Computed values

r2SCAN + spin-orbit coupling run on CdIn2SiAs4 (space group I-42m), electrons (remark: The undoped crystal's own electrons and holes change the coefficient by 10 μV/K or more up to 10¹⁸ per cm³ at 900 K, and the second set's often at heavier doping and lower temperature too. Those values hang on the gap, and on giving electrons and holes the same relaxation time. r2SCAN usually makes a gap too narrow. HSE06 gives these bands a gap of 0.94 eV) finished: thermoelectric power (TEP) at room temperature with doping of 1e+18 per cubic centimetre = -136 μV/K, thermoelectric power (TEP) at room temperature with doping of 1e+19 per cubic centimetre = -42 μV/K
HSE06 + spin-orbit coupling run on Ba₃SrY₂Sb₂O₁₂ (space group R3, No. 146), hole-type charge carriers finished: thermoelectric power (TEP) at room temperature with doping of 1e+18 per cubic centimetre = 752 μV/K, thermoelectric power (TEP) at room temperature with doping of 1e+19 per cubic centimetre = 554 μV/K, thermoelectric power (TEP) at room temperature with doping of 1e+20 per cubic centimetre = 355 μV/K, thermoelectric power (TEP) at room temperature with doping of 1e+21 per cubic centimetre = 154 μV/K
r2SCAN + spin-orbit coupling run on CuGaTeSe (space group Cc, No. 9), electrons in the conduction band (remark: The undoped crystal's own electrons and holes change the coefficient by 10 μV/K or more up to 10¹⁸ per cm³ at 900 K, and the second set's often at heavier doping and lower temperature too. Those values hang on the gap, and on giving electrons and holes the same relaxation time. r2SCAN usually makes a gap too narrow. HSE06 gives these bands a gap of 1.26 eV) finished: thermoelectric power (TEP) at room temperature with doping of 1e+18 per cubic centimetre = -185 μV/K, thermoelectric power (TEP) at room temperature with doping of 1e+19 per cubic centimetre = -62 μV/K, thermoelectric power (TEP) at room temperature with doping of 1e+20 per cubic centimetre = -51 μV/K
r2SCAN + spin-orbit coupling run on Ba₄Nb₂TeO₁₂ (space group R3m, No. 160), hole-type charge carriers (remark: The holes are so heavy that they may hop rather than move in bands, which the calculation assumes) finished: thermoelectric power (TEP) at room temperature with doping of 1e+18 per cubic centimetre = 798 μV/K, thermoelectric power (TEP) at room temperature with doping of 1e+19 per cubic centimetre = 599 μV/K, thermoelectric power (TEP) at room temperature with doping of 1e+20 per cubic centimetre = 401 μV/K, thermoelectric power (TEP) at room temperature with doping of 1e+21 per cubic centimetre = 202 μV/K
HSE06 + spin-orbit coupling run on Al₄C₂SeS (space group I4̄, No. 82), electrons in the conduction band finished: thermoelectric power (TEP) at room temperature with doping of 1e+18 per cubic centimetre = -349 μV/K, thermoelectric power (TEP) at room temperature with doping of 1e+19 per cubic centimetre = -165 μV/K, thermoelectric power (TEP) at room temperature with doping of 1e+20 per cubic centimetre = -59 μV/K
r2SCAN + spin-orbit coupling run on Sr₂Ta₂O₇ (space group Cmcm, No. 63), hole-type charge carriers finished: thermoelectric power (TEP) at room temperature with doping of 1e+18 per cubic centimetre = 684 μV/K, thermoelectric power (TEP) at room temperature with doping of 1e+19 per cubic centimetre = 486 μV/K, thermoelectric power (TEP) at room temperature with doping of 1e+20 per cubic centimetre = 289 μV/K, thermoelectric power (TEP) at room temperature with doping of 1e+21 per cubic centimetre = 105 μV/K
HSE06 + spin-orbit coupling run on K2NiF4-type Ba₂ZrO₄, electrons in the conduction band finished: thermoelectric power (TEP) at room temperature with doping of 1e+18 per cubic centimetre = -516 μV/K, thermoelectric power (TEP) at room temperature with doping of 1e+19 per cubic centimetre = -318 μV/K, thermoelectric power (TEP) at room temperature with doping of 1e+20 per cubic centimetre = -127 μV/K, thermoelectric power (TEP) at room temperature with doping of 1e+21 per cubic centimetre = -20 μV/K
r2SCAN + spin-orbit coupling run on wurtzite AlSb (space group P63mc), holes (remark: The undoped crystal's own electrons and holes change the coefficient by 10 μV/K or more up to 10¹⁸ per cm³ at 900 K, and the second set's often at heavier doping and lower temperature too. Those values hang on the gap, and on giving electrons and holes the same relaxation time. r2SCAN usually makes a gap too narrow. HSE06 gives these bands a gap of 1.42 eV) finished: thermoelectric power (TEP) at room temperature with doping of 1e+18 per cubic centimetre = 358 μV/K, thermoelectric power (TEP) at room temperature with doping of 1e+19 per cubic centimetre = 183 μV/K, thermoelectric power (TEP) at room temperature with doping of 1e+20 per cubic centimetre = 86 μV/K
r2SCAN + spin-orbit coupling run on Bi₄Si₃O₁₂ (space group I4̄3d, No. 220), electrons in the conduction band finished: thermoelectric power (TEP) at room temperature with doping of 1e+18 per cubic centimetre = -703 μV/K, thermoelectric power (TEP) at room temperature with doping of 1e+19 per cubic centimetre = -504 μV/K, thermoelectric power (TEP) at room temperature with doping of 1e+20 per cubic centimetre = -306 μV/K, thermoelectric power (TEP) at room temperature with doping of 1e+21 per cubic centimetre = -106 μV/K
r2SCAN + spin-orbit coupling run on SrCd₂As₂ (space group P3̄m1, No. 164), hole-type charge carriers (remark: The undoped crystal's own electrons and holes change the coefficient by 10 μV/K or more up to 10¹⁸ per cm³ at 900 K, and the second set's often at heavier doping and lower temperature too. Those values hang on the gap, and on giving electrons and holes the same relaxation time. r2SCAN usually makes a gap too narrow. HSE06 gives these bands a gap of 0.84 eV) finished: thermoelectric power (TEP) at room temperature with doping of 1e+18 per cubic centimetre = 359 μV/K, thermoelectric power (TEP) at room temperature with doping of 1e+19 per cubic centimetre = 201 μV/K, thermoelectric power (TEP) at room temperature with doping of 1e+20 per cubic centimetre = 98 μV/K, thermoelectric power (TEP) at room temperature with doping of 1e+21 per cubic centimetre = 35 μV/K
r2SCAN + spin-orbit coupling run on BiScS₃ (space group R3c, No. 161), hole-type charge carriers (remark: The undoped crystal's own electrons and holes change the coefficient by 10 μV/K or more up to 10¹⁸ per cm³ at 900 K, and the second set's often at heavier doping and lower temperature too. Those values hang on the gap, and on giving electrons and holes the same relaxation time. r2SCAN usually makes a gap too narrow. HSE06 gives these bands a gap of 1.61 eV) finished: thermoelectric power (TEP) at room temperature with doping of 1e+18 per cubic centimetre = 607 μV/K, thermoelectric power (TEP) at room temperature with doping of 1e+19 per cubic centimetre = 410 μV/K, thermoelectric power (TEP) at room temperature with doping of 1e+20 per cubic centimetre = 216 μV/K, thermoelectric power (TEP) at room temperature with doping of 1e+21 per cubic centimetre = 53 μV/K
r2SCAN + spin-orbit coupling run on Y₃AlC₃ (space group Pmma, No. 51), electrons in the conduction band (remark: The undoped crystal's own electrons and holes change the coefficient by 10 μV/K or more up to 10²¹ per cm³ at 300 K, up to 10²¹ at 600 K and up to 10²¹ at 900 K, and the second set's often at heavier doping and lower temperature too. Those values, of which some even have their sign reversed, hang on the overlap, and on giving electrons and holes the same relaxation time. r2SCAN can close a real gap. HSE06 gives these bands no gap) finished: thermoelectric power (TEP) at room temperature with doping of 1e+18 per cubic centimetre = 2 μV/K, thermoelectric power (TEP) at room temperature with doping of 1e+19 per cubic centimetre = 2 μV/K, thermoelectric power (TEP) at room temperature with doping of 1e+20 per cubic centimetre = 2 μV/K, thermoelectric power (TEP) at room temperature with doping of 1e+21 per cubic centimetre = 2 μV/K
r2SCAN + spin-orbit coupling run on Pr₂O₂Te (space group I4/mmm, No. 139), hole-type charge carriers finished: thermoelectric power (TEP) at room temperature with doping of 1e+18 per cubic centimetre = 575 μV/K, thermoelectric power (TEP) at room temperature with doping of 1e+19 per cubic centimetre = 386 μV/K, thermoelectric power (TEP) at room temperature with doping of 1e+20 per cubic centimetre = 233 μV/K, thermoelectric power (TEP) at room temperature with doping of 1e+21 per cubic centimetre = 92 μV/K
HSE06 + spin-orbit coupling run on CdS (space group P6₃mc, No. 186), electrons in the conduction band finished: thermoelectric power (TEP) at room temperature with doping of 1e+18 per cubic centimetre = -272 μV/K, thermoelectric power (TEP) at room temperature with doping of 1e+19 per cubic centimetre = -105 μV/K
HSE06 + spin-orbit coupling run on double perovskite Ba₂InNbO₆, electrons in the conduction band finished: thermoelectric power (TEP) at room temperature with doping of 1e+18 per cubic centimetre = -734 μV/K, thermoelectric power (TEP) at room temperature with doping of 1e+19 per cubic centimetre = -536 μV/K, thermoelectric power (TEP) at room temperature with doping of 1e+20 per cubic centimetre = -340 μV/K, thermoelectric power (TEP) at room temperature with doping of 1e+21 per cubic centimetre = -158 μV/K
r2SCAN + spin-orbit coupling run on double perovskite Ba₂DySbO₆, hole-type charge carriers finished: thermoelectric power (TEP) at room temperature with doping of 1e+18 per cubic centimetre = 750 μV/K, thermoelectric power (TEP) at room temperature with doping of 1e+19 per cubic centimetre = 552 μV/K, thermoelectric power (TEP) at room temperature with doping of 1e+20 per cubic centimetre = 355 μV/K, thermoelectric power (TEP) at room temperature with doping of 1e+21 per cubic centimetre = 167 μV/K